Calculated properties

When intermetallic Mg₅NiAg₄ (P4/mmm, #123) is calculated with DFT-r2SCAN, the average QTAIM charge of Mg is 1.55 e, the average QTAIM charge of Ni is -1.76 e and the average QTAIM charge of Ag is -1.50 e. When YScO₃(110) grown on AlGaN₂(100) [wurtzite (11-20)] is calculated with r²SCAN+rVV10, the work of separation W_sep is 2.66 J/m^2, the minimum distance across the interface d_min is 1.77 Å and the potential step due to the interface dipole is -1.96 eV. When TiTe₂O₆ (P2₁/c, #14) is calculated with DFT-HSE06, the theoretical minimum direct energy gap is 4.07 eV, the theoretical SOC-corrected band gap is 4.02 eV and the theoretical spin-orbit-corrected direct band-gap energy is 4.05 eV. When TaHfCN (P-3m1, #164) is calculated with DFT-r2SCAN, the volumetric mass density is 13.73 g cm⁻³, the cohesion energy is 7.85 eV per atom and the density of states at the Fermi level is 0.16 per eV per atom.